First-principles data

* Ca2ZrTiSi2O10 (P-1), oxygen vacancy, atomic position 2i: 0.27, 0.39, 0.11: r²SCAN with HSE06 band edges (remark: further charges may be stable) double donor level (+2/+1) above Ev 3.79 eV, double donor level (+2/+1) below Ec 1.23 eV
* Ca3ScZr2As6 (C2/m): r²SCAN unscreened free-carrier plasma energy ħω_p 2.70 eV, minimum unscreened plasma energy over polarizations 2.11 eV, ħω of the lowest plasmon 16.41 eV, fraction of incident sunlight absorbed by an opaque specimen 60 %, visible light transmission (VLT) through a 10 nm film 41 %, energy width ΔE of the hyperbolic window 0.00 eV